We ran r²SCAN+rVV10 on Ba3Ga2Sb4 (space group C2/m) and found that its ε2^inter(3 eV) is 14 and its ε2^inter(5 eV) is 7.7.
When Sn4AsTe2Se (space group P2/m, no. 10) is calculated with r²SCAN+rVV10, the ε2^inter(3 eV) is 16 and the ε2^inter(5 eV) is 3.1.
We ran DFT (r2SCAN) on La2RhAl3 (space group P63/mmc, no. 194) and found that its ε2^inter(0.5 eV) is 51, its ε2^inter(0.75 eV) is 33, its ε2^inter(1 eV) is 33, its ε2^inter(1.25 eV) is 31, its ε2^inter(1.5 eV) is 28 and its ε2^inter(2 eV) is 24.
We ran DFT (r2SCAN) on MnIrPdAl (space group I-4m2) and found that its ε2^inter(3 eV) is 14 and its ε2^inter(5 eV) is 7.5.
When Ni2S3 (space group R-3c, no. 167) is calculated with DFT (r2SCAN), the ε2^inter(0.5 eV) is 87, the ε2^inter(0.75 eV) is 66, the ε2^inter(1 eV) is 41, the ε2^inter(1.25 eV) is 26, the ε2^inter(1.5 eV) is 21 and the ε2^inter(2 eV) is 19.
We ran DFT (r2SCAN) on CoPd6Cu (space group P4/mmm, no. 123) and found that its ε2^inter(0.5 eV) is 64, its ε2^inter(0.75 eV) is 44, its ε2^inter(1 eV) is 45, its ε2^inter(1.25 eV) is 41, its ε2^inter(1.5 eV) is 33 and its ε2^inter(2 eV) is 20.
When Lu3Ru2Ge3 (space group Cmcm, no. 63) is calculated with DFT (r2SCAN), the ε2^inter(0.5 eV) is 20, the ε2^inter(0.75 eV) is 21, the ε2^inter(1 eV) is 33, the ε2^inter(1.25 eV) is 28, the ε2^inter(1.5 eV) is 24 and the ε2^inter(2 eV) is 15.
We ran DFT (r2SCAN) on Sr2Pd4GeSb3 (space group P-4m2, no. 115) and found that its ε2^inter(3 eV) is 4.8 and its ε2^inter(5 eV) is 7.2.